[r2SCAN] tetragonal La2Au3InGa4 (P-4m2, #115): ρ × λ (worst axis) = 31.9 ×10⁻¹⁶ Ω m²
[r2SCAN+rVV10] CuIn0.25Al0.75Te2 (I-42d), random alloy: mixing enthalpy ΔH_mix = 3.0 meV per atom, Ω (regular solution model) = 0.065 eV per shared site, density = 5.51 g/cm^3, relative volume of mixing ΔV_mix/V_Vegard = 0.0 %
[r2SCAN+rVV10] orthorhombic BaSrZnS3 (Pnma, #62): calculated lowest direct bandgap = 2.53 eV
[r2SCAN] orthorhombic NaAgMgF4 (Imma, #74): EFG tensor eigenvalue Vzz for Mg = -1.35 ×10²¹ V/m², quadrupole asymmetry parameter for magnesium = 0.82, Mg quadrupolar coupling magnitude = 6.50 MHz, highest nuclear quadrupole resonance frequency of magnesium = 1.77 MHz
[r2SCAN] Cu2FeGeSe4 (I-42m): EFG tensor eigenvalue Vzz for Cu = -1.00 ×10²¹ V/m², quadrupole asymmetry parameter for copper = 0.06, Cu quadrupolar coupling magnitude = 5.29 MHz, highest nuclear quadrupole resonance frequency of copper = 2.65 MHz, EFG tensor eigenvalue Vzz for Fe = -11.2 ×10²¹ V/m², quadrupole asymmetry parameter for iron = 0.03
[r2SCAN+U] trigonal KBaVF6 (P3m1, #156): enthalpy of formation = -3.6 eV/atom
[r2SCAN+rVV10] cubic CoSi2(111) on a hexagonal Ru(0001) substrate: separation work = 4.39 J/m^2, shortest interatomic distance across the interface = 2.28 angstrom, work function of the film minus that of the substrate = 0.10 eV
[r2SCAN] monoclinic BiSb3O9 (P21/m, #11): shear modulus of elasticity = 84.5 GPa, modulus of elasticity = 211 GPa, Poisson's ratio ν = 0.25, density = 7.22 g/cm^3, bulk modulus B = 140 GPa, universal anisotropy factor AU = 0.59